CuInTe2 (R3m) by PET-MAD-S 1.6 (machine-learned potential) -> unit cell volume (hexagonal axes) 361.7 Å³, number of formula units Z 3
Rh2Mg3Ba (P4/nmm) by r²SCAN -> unit cell volume 309.7 Å³, number of formula units Z 2
In2Au (P-3m1) by GGA-PBEsol -> cell volume V 67.78 Å³, number of formula units Z 1
SnSi2Ge5 (P-42m) by GFN1-xTB (tight binding) -> unit cell volume (8 atoms) 195.4 Å³
Ta (Fd-3m) by BLYP -> cell volume 464.3 Å³, number of atoms in the cell 24
CoSr2N2O8 (C2/m) by PET-OMat-S (machine-learned potential) -> cell volume V 348.8 Å³, number of formula units Z 2, volume per atom 13.41 Å³
NiAs-type ScTe (P6_3/mmc) by GGA-PBEsol -> unit cell volume 98.20 Å³, number of atoms in the cell 4
ZnTiHf2 (P4/mmm) by r²SCAN -> unit cell volume 76.24 Å³, number of atoms in the cell 4, volume per atom 19.06 Å³
Pb6SeS5 (C2/m) by PET-OMat-S (machine-learned potential) -> conventional cell volume (24 atoms) 661.5 Å³
NaAsS2 (C2/c) by GGA-PBEsol -> volume of the conventional unit cell 346.9 Å³, number of atoms in the cell 16
MoCrN2 (R-3m) by GGA-PBE (remark: not the ground state) -> unit cell volume (hexagonal axes, 12 atoms) 115.0 Å³
SiSSe (P3m1) by DFT-LDA -> cell volume 56.94 Å³, number of atoms in the cell 3, volume per atom 18.98 Å³
InAl3BP5 (Cm) by SevenNet-0 (machine-learned potential) -> unit-cell volume (20 atoms) 392.3 Å³
InHOSe (P2_1/m) by r²SCAN -> unit cell volume 137.5 Å³, number of formula units Z 2
CuSc4S2 (Cmcm) by r²SCAN -> unit cell volume (Z = 4) 535.6 Å³
Ta2Cu2Si2AsP (P4mm) by AM05 -> cell volume 113.3 Å³, number of atoms in the cell 8, volume per atom 14.16 Å³
WFe2O6 (Cc) by r²SCAN+U -> volume of the conventional unit cell (36 atoms) 427.7 Å³, volume per atom 11.88 Å³
Fe2SSe (P-6m2) by GGA-PBEsol -> unit cell volume 50.81 Å³, number of formula units Z 1, volume per atom 12.70 Å³
WTeMoO9 (P3m1) by GGA-PBE -> volume of the conventional unit cell 167.1 Å³, number of atoms in the cell 12
GaAlCo4Fe2 (P4/nmm) by GGA-PBEsol -> cell volume V 178.5 Å³, number of formula units Z 2, volume per atom 11.16 Å³
C2N2S4 (C2) by r²SCAN+D4 -> unit-cell volume 353.9 Å³, number of formula units Z 2
AlOCl (Pmmn) by vdW-DF-cx -> unit cell volume (Z = 2) 90.96 Å³
Cr4Ta5 (I4/mmm) by PET-OMat-S (machine-learned potential) -> unit cell volume (18 atoms) 275.9 Å³
Ti5Sn2As2 (Cmce) by r²SCAN -> cell volume (36 atoms) 653.8 Å³